Compound & Symmetry & Theory & Result \\
\hline
YGaCu2Te4 & No. 10 & DFT (PBEsol) & cell volume 209.3 Å³; number of formula units Z 1; volume per atom 26.16 Å³ \\
InNbO4 & No. 65 & SevenNet-0 (machine-learned potential) & cell volume 154.8 Å³; number of atoms in the cell 12 \\
CsAlC2S3O3 & P1 & DFT (PBEsol) & cell volume (10 atoms) 180.9 Å³ \\
perovskite InCrO3 & - & r2SCAN+U+rVV10 & cell volume 208.6 Å³; number of atoms in the cell 20 \\